Calculated properties

crystal  symmetry  case  method  remark  surface energy [J/m²]
triclinic CaGe<sub>2</sub>O<sub>5</sub>(110) surface  -  terminated by 2 O over O  DFT (r2SCAN)  -  0.7
AlBeCo<sub>2</sub>(210) surface  Fm-3m  without spin polarization  DFT (PBEsol)  -  3.0
CaNiIn4  Cmcm  (010) surface, ending in half a plane of In over In  DFT (r2SCAN)  -  0.8
In(TeO3)F  P21/m  (100) surface  DFT (r2SCAN)  -  0.4
W(N3)6  P-3  (02-21) surface  r2SCAN+rVV10  perhaps lowered by a distortion  0.1
CuRuY<sub>2</sub>(111) surface  Fm-3m  -  DFT (r2SCAN)  -  1.3
AlCrCo<sub>2</sub>(100) surface  Fm-3m  -  DFT (r2SCAN)  -  2.8
Al<sub>2</sub>BaSb<sub>4</sub>(40-1) surface  C2/m  -  r2SCAN+rVV10  -  0.4
rocksalt yttrium antimonide(111) surface  Fm-3m  terminated by half a plane of Sb over Y  r2SCAN+rVV10  -  1.6
ZrRhCu2  I4/mmm  (213) surface  r2SCAN+rVV10  -  2.3
HfP2O7  Pa-3  (100) surface, ending in O over P  DFT (r2SCAN)  -  0.9
triclinic magnesium pyroborate(10-1) surface  -  terminated by O over Mg  DFT (r2SCAN)  -  0.8
GaIn<sub>4</sub>SbAs<sub>4</sub>(100) surface  I-4  -  DFT (r2SCAN)  -  0.7
Pd<sub>2</sub>CaAs<sub>2</sub>(103) surface  I4/mmm  terminated by Pd over As  DFT (r2SCAN)  -  0.6
Hg<sub>4</sub>Zr<sub>4</sub>C<sub>3</sub>(0001) surface  P-3m1  -  DFT (r2SCAN)  -  0.5
SrMg2Pt  Cmcm  (100) surface, ending in SrMg2Pt over SrMg2Pt  DFT (r2SCAN)  -  0.9